CsMgAsCl₆ (No. 149); r2SCAN+rVV10; principal EFG component Vzz at the Cs site: -7.80 ×10²¹ V/m²; electric field gradient asymmetry η at the cesium nucleus: 0.00; abs(CQ) for Cs: 0.647 MHz; position of the highest-frequency peak in the cesium NQR spectrum: 0.139 MHz; principal EFG component Vzz at the Mg site: 0.043 ×10²¹ V/m²; electric field gradient asymmetry η at the magnesium nucleus: 0.00
orthorhombic perovskite strontium stannate (No. 62), native oxygen interstitial (Oᵢ); r2SCAN with HSE06 band edges (remark: further charges may be stable); luminescence band width at room temperature for capture of an electron by the defect with charge +1: 0.70 eV
PbGe₃Te₄ (No. 221); optB88-vdW (remark: doubtful: it includes the strain energy of another functional's geometry); ΔHf: -0.1 eV per atom
SrRuFeO₆ (No. 163), -3% biaxial strain in the (0001) plane; HSE06 hybrid DFT; perpendicular strain ε⊥ along the (0001) normal: 2.962 %
MgScMoO₄ (No. 74); r2SCAN+U; Mg-projected mean phonon frequency: 329 cm-1; Sc-projected mean phonon frequency: 287 cm-1; Mo-projected mean phonon frequency: 220 cm-1; O-projected mean phonon frequency: 446 cm-1
CaZrO₃ (calcium zirconium oxide) (No. 167); DFT-LDA; me*: 0.69 mₑ
KAgZrF₆ (No. 149); r2SCAN with spin–orbit coupling; spin-splitting energy ΔE (VB): 0.00 meV; conduction-band spin splitting: 0.00 meV
Ag₃Au₃Zn₁₀ (No. 189); r2SCAN meta-GGA; shortest Zn–Zn distance: 2.53 Å; closest Au–Zn contact distance: 2.57 Å; closest Ag–Zn contact distance: 2.65 Å
Au₂NiSn (No. 160), +5.4% shear strain between [1-100] and [0001]; r2SCAN meta-GGA; avg. NN distance rNN: 2.570 Å; d_min(Au–first shell): 2.585 Å; longest Au–neighbour distance in the first coordination sphere: 3.026 Å
Ba₂MgIn₃Ge₄ (No. 115); r2SCAN meta-GGA; interband contribution to ε2 at 0.5 eV: 23; interband contribution to ε2 at 0.75 eV: 21; interband contribution to ε2 at 1 eV: 18; interband contribution to ε2 at 1.25 eV: 13; interband contribution to ε2 at 1.5 eV: 13; interband contribution to ε2 at 2 eV: 20
CdSiN₂ (No. 122), holes in the valence band; HSE06 with spin–orbit coupling; Seebeck coefficient at 600 K and a carrier concentration of 1e+18 cm⁻³: 750 uV/K; Seebeck coefficient at 600 K and a carrier concentration of 1e+19 cm⁻³: 552 uV/K; Seebeck coefficient at 600 K and a carrier concentration of 1e+20 cm⁻³: 357 uV/K; Seebeck coefficient at 600 K and a carrier concentration of 1e+21 cm⁻³: 185 uV/K
SrGeRuO5 (C2/c); r2SCAN meta-GGA; theoretical Eg: 0.5 eV
Li₄GaCr₃O₈ (No. 10); r2SCAN+U; energy above hull (E_hull): 12 meV per atom; crystal density: 4.52 g/cm^3
BaPu(PO₄)₂ (No. 12); r2SCAN+U; volume magnetization μ0M: 0.25 T
alpha-magnesium orthogermanate, lithium at the magnesium position (LiMg), site 4a at 0 0 0; r2SCAN with HSE06 band edges (remark: further charges may be stable); ε(−1/0) − Ev: 1.78 eV; Ec − ε(−1/0): 3.69 eV
PdGa₂ (No. 225); r2SCAN meta-GGA; shear modulus: 19.4 GPa; modulus of elasticity: 54.9 GPa; Poisson ratio: 0.42; crystal density: 7.87 g/cm^3; bulk modulus of elasticity: 111 GPa; universal elastic anisotropy index: 0.60